Calculated properties

compound & space group & case & method & remark & result & experiment \\
\hline
monoclinic CuBiO2 & P2_1/m, monoclinic & - & vdW-DF3-opt2 & - & density 7.76 g/cm³; energy above competing phases 16 meV/atom & - \\
PtZnAu2 & I4/mmm & - & r²SCAN & - & density 16.84 g/cm³; mean distance to the nearest neighbour 2.743 Å; lattice constant a 4.016 Å; lattice constant c 16.00 Å; mean distance from Au to its 12 nearest neighbours 2.871 Å; mean distance from Zn to its 12 nearest neighbours 2.844 Å & - \\
cubic NiBa2SbO6 & Fm-3m, cubic & - & r²SCAN+U & - & density 6.89 g/cm³ & - \\
FeF6 & C2/c & - & r²SCAN+U+rVV10 & - & density 2.97 g/cm³ & - \\
non-crystalline Ge$_{14}$Te$_{16}$Se$_{23}$S$_{47}$ (at.%) & - & - & r²SCAN+rVV10 & a learned potential made the glass & density 3.63 g/cm³ & - \\
BeGaBr3 & P21/c & - & r²SCAN & - & density 3.59 g/cm³; energy above competing phases 57 meV/atom; cohesive energy 3.03 eV/atom & - \\
Nb2Mo2Se5Te3 & P3m1 & - & r²SCAN+rVV10 & - & density 6.840 g/cm³; mean distance to the nearest neighbour 2.619 Å; lattice constant a 3.469 Å; lattice constant c 26.91 Å; mean distance from the Nb site to its 6 nearest neighbours 2.686 Å & - \\
cubic ordered Hf0.5Zr0.5Os & Fm-3m, cubic & - & r²SCAN+rVV10 & - & density 15.74 g/cm³; energy above competing phases 3 meV/atom; cohesive energy 8.15 eV/atom; states at Fermi level 0.14 per eV per atom & - \\
cubic Nb2Tl2O7 & Fd-3m, cubic & - & r²SCAN & - & density 7.82 g/cm³; energy above competing phases 52 meV/atom; cohesive energy 5.48 eV/atom; states at Fermi level 0.04 per eV per atom & - \\
PdBi & P63/mmc & - & r²SCAN & - & density 11.57 g/cm³; energy above competing phases -47 meV/atom; cohesive energy 3.49 eV/atom; states at Fermi level 0.42 per eV per atom & density 11.88 g/cm³ (sobolevskite, X-ray density) \\
monoclinic Cu2KCl4F & P2_1/c, monoclinic & - & r²SCAN & - & density 2.83 g/cm³; energy above competing phases 17 meV/atom; cohesive energy 3.17 eV/atom & - \\
MgAg2I4 & I-42m & - & HSE & - & density 4.516 g/cm³; mean distance to the nearest neighbour 2.778 Å; lattice constant a 6.619 Å; lattice constant c 12.55 Å; mean distance from Ag to its 4 nearest neighbours 2.865 Å & - \\
tetragonal Al5Ni & I4/mcm, tetragonal & - & r²SCAN & - & density 3.46 g/cm³; energy above competing phases 26 meV/atom; cohesive energy 4.02 eV/atom; states at Fermi level 0.23 per eV per atom & - \\
amorphous Ta0.64Mg0.36O1.96 & - & - & r²SCAN+rVV10 & a learned potential made the glass & density 6.829 g/cm³; Young's modulus 102.660 GPa; mean coordination of the cations 5.490; mean bond length 1.992 Å; formation energy -3.039 eV/atom & - \\
tetragonal BeMgSi2 & P4_2/nmc, tetragonal & - & r²SCAN & - & density 2.36 g/cm³; energy above competing phases 207 meV/atom; cohesive energy 3.58 eV/atom; states at Fermi level 0.10 per eV per atom & - \\
amorphous Zr0.6B0.25N0.15 & - & - & r²SCAN & a learned potential made the glass & density 6.178 g/cm³; formation energy -0.703 eV/atom & - \\
monoclinic ZnCd4S3Te2 & Cm, monoclinic & - & r²SCAN & - & density 5.179 g/cm³; mean distance to the nearest neighbour 2.526 Å; lattice constant a 14.19 Å; lattice constant b 4.294 Å; lattice constant c 10.50 Å; β of the conventional cell 119.7 ° & - \\
amorphous Ta0.5Ti0.5O2.25 & - & - & r²SCAN+rVV10 & a learned potential made the glass & density 6.18 g/cm³ & - \\
orthorhombic NiCrGd2Si4 & Pmmn, orthorhombic & - & r²SCAN & - & density 6.51 g/cm³; energy above competing phases 1 meV/atom; cohesive energy 5.07 eV/atom; states at Fermi level 0.28 per eV per atom & - \\
orthorhombic Ba3H5I & Cmcm, orthorhombic & - & r²SCAN & - & density 4.57 g/cm³; energy above competing phases 11 meV/atom; cohesive energy 3.02 eV/atom & - \\
tetragonal AgLa2 & I4/mmm, tetragonal & - & r²SCAN & - & density 6.973 g/cm³; mean distance to the nearest neighbour 3.290 Å; lattice constant a 3.865 Å; mean distance from the La site to its 9 nearest neighbours 3.511 Å & - \\
cubic SnZr5N8 & F-43m, cubic & - & HSE & - & density 6.067 g/cm³; mean distance to the nearest neighbour 2.123 Å; lattice constant a 9.094 Å; mean distance from the Zr site to its first shell of neighbours 2.189 Å & - \\
tetragonal LuLiCs2I6 & P4/mmm, tetragonal & ordering with P4/mmm symmetry, 33% of pairs unlike & HSE & - & density 4.442 g/cm³; mean distance to the nearest neighbour 3.147 Å & - \\
tetragonal PtRh5Co2 & I4/mmm, tetragonal & - & GGA-PBEsol & - & density 13.11 g/cm³; mean distance to the nearest neighbour 2.644 Å; lattice constant a 5.289 Å; lattice constant c 7.493 Å; mean distance from the Co site to its 12 nearest neighbours 2.646 Å & - \\